First-principles data

Crystal & Space group & Method & Result \\
\hline
CuAsO$_{2}$ & No. 5 & r2SCAN meta-GGA & electron Fröhlich coupling constant 2.03; stabilisation energy of the electron polaron 128 meV; electron polaron effective mass 2.9 m₀; Fröhlich α (holes) 1.74; E$_{b}$ (hole polaron) 111 meV; effective mass of the hole polaron 2.0 m₀ \\
SnS$_{2}$ (stannic sulfide) & No. 227 & r2SCAN meta-GGA & electron Fröhlich coupling constant 1.05; stabilisation energy of the electron polaron 36 meV; electron polaron effective mass 0.53 m₀; Fröhlich α (holes) 1.71; E$_{b}$ (hole polaron) 58 meV; effective mass of the hole polaron 1.4 m₀ \\
YbHCl & No. 129 & r2SCAN meta-GGA & electron Fröhlich coupling constant 1.32; stabilisation energy of the electron polaron 46 meV; electron polaron effective mass 0.74 m₀; ⟨ħω_LO⟩ 35 meV \\
MgHfN$_{2}$ & No. 141 & r2SCAN meta-GGA & electron Fröhlich coupling constant 0.828; stabilisation energy of the electron polaron 68 meV; electron polaron effective mass 0.33 m₀; Fröhlich α (holes) 1.12; E$_{b}$ (hole polaron) 92 meV; effective mass of the hole polaron 0.83 m₀ \\
BaSi(PO4)2 & C2/m & r2SCAN meta-GGA & electron Fröhlich coupling constant 2.83; stabilisation energy of the electron polaron 184 meV; electron polaron effective mass 0.95 m₀; ⟨ħω_LO⟩ 63 meV \\
cubic barium metastannate & No. 221 & r2SCAN meta-GGA & electron Fröhlich coupling constant 1.21; stabilisation energy of the electron polaron 72 meV; electron polaron effective mass 0.24 m₀; Fröhlich α (holes) 3.54; E$_{b}$ (hole polaron) 217 meV; effective mass of the hole polaron 4.2 m₀ \\
BaBiO(BO$_{3}$) & No. 62 & r2SCAN meta-GGA & electron Fröhlich coupling constant 2.97; stabilisation energy of the electron polaron 138 meV; electron polaron effective mass 1.4 m₀; ⟨ħω_LO⟩ 45 meV \\